Calculated properties

## InGa3TlSb5 (space group R3m)
GGA-PBEsol results
unit cell volume (hexagonal axes, Z = 3): 939.7 Å³

## Cr₂Br₅ (space group C2/c)
GGA-PBE results
cell volume V (28 atoms): 776.6 Å³
volume per atom: 27.74 Å³

## B₇N₆P (space group R3m)
r²SCAN results
cell volume (hexagonal axes, 42 atoms): 275.5 Å³

## Ir₃MoNb₄ (space group I4/mmm)
GGA-PBEsol results
cell volume: 256.3 Å³
number of atoms in the cell: 16

## MgSbSe₂Br (space group C2/m)
r²SCAN results
unit-cell volume (20 atoms): 530.6 Å³

## Ga₄Sb₃As (space group P4̄3m)
GGA-PBE results
cell volume: 227.3 Å³
number of formula units Z: 1
volume per atom: 28.42 Å³

## HfAuAl (space group F-43m)
PET-OMAD-S (machine-learned potential) results
cell volume V (Z = 4): 240.9 Å³

## La3V2O8(AsO4) (space group C2/c)
r²SCAN results
volume of the unit cell (Z = 4): 966.2 Å³
volume per atom: 13.42 Å³

## ZnCo₂V (space group P4/mmm)
PET-OMat-S (machine-learned potential) results
unit cell volume (Z = 1): 47.58 Å³

## MgCoB (space group P4/nmm)
GGA-PBEsol results
unit-cell volume (6 atoms): 68.56 Å³

## potassium trichlorocadmate (KCdCl₃) (space group Pm3̄m)
LAK results
conventional cell volume (Z = 1): 143.1 Å³

## GeZrO₃ (space group P4mm)
LDA results
unit cell volume (Z = 1): 67.09 Å³

## Al₄ZnNi₂Hf (space group I4/mmm)
r²SCAN results
cell volume V (Z = 2): 227.0 Å³

## InNiPdMg (space group F4̄3m)
rSCAN results
cell volume: 248.6 Å³
number of atoms in the cell: 16
volume per atom: 15.54 Å³

## Pd₃Ta (space group P6₃/mmc)
GGA-PBEsol results
unit cell volume: 119.7 Å³
number of atoms in the cell: 8

## Al₂GaBN₄ (space group Pm)
PET-OMat-S (machine-learned potential) results
unit cell volume: 77.46 Å³
number of formula units Z: 1

## GaRh₄GeAs₂ (space group Pm)
r2SCAN+rVV10 results
unit cell volume (8 atoms): 120.8 Å³
volume per atom: 15.10 Å³

## MgSn2As2 (space group R-3m)
OFR2 results
conventional cell volume (hexagonal axes, 15 atoms): 351.6 Å³

## Al₇Zn₅Os₄Dy₃ (space group P6₃/mmc)
r²SCAN results
unit cell volume (Z = 2): 633.1 Å³

## Co₃YB₂ (space group P6/mmm)
r²SCAN results
unit-cell volume (6 atoms): 64.50 Å³

## K2AcSbS4 (space group P2/m)
GGA-PBEsol results
volume of the unit cell: 222.9 Å³
number of formula units Z: 1

## Fe2ZnSn4 (space group R-3m)
GGA-PBEsol results
remark: not the ground state
cell volume V (hexagonal axes, 21 atoms): 402.8 Å³
volume per atom: 19.18 Å³

## Zn₃Li₃PTe₃ (space group Cmc2₁)
HSE results
unit cell volume: 921.2 Å³
number of atoms in the cell: 40

## Co₂TaB₄ (space group Immm)
r2SCAN+rVV10 results
cell volume (Z = 2): 116.3 Å³